Computed values

WBa2N3 in P-1, at a temperature of 300 K by r2SCAN meta-GGA => lattice thermal conductivity (k_L) 2.7 W/(m·K), lattice thermal conductivity κ_l in the absence of isotopic disorder 2.7 W/(m·K), κ_ph with boundary scattering for 100 nm grains 2.0 W/(m·K), thermal diffusivity α (lattice only) 1.5 mm²/s, heat capacity at constant volume (C_v) 1.73 MJ/(m³ K), heat-capacity-weighted relative anharmonic linewidth (% of phonon frequency) 2.3
RhGaO3 in R-3 by r2SCAN + spin-orbit coupling => E_g (r2SCAN+SOC) 1.76 eV
LiLu2OsO6 in P21/c by r2SCAN meta-GGA => cohesive energy per atom with spin-orbit coupling (SOC) 6.17 eV per atom
HfSeH2 in R3m, under biaxial strain of -2.25% in the (0001) plane, other dimensions fixed by HSE06 hybrid DFT => wavenumber of the lowest-lying optical phonon at the Brillouin zone centre (negative if imaginary) 181.6 cm⁻¹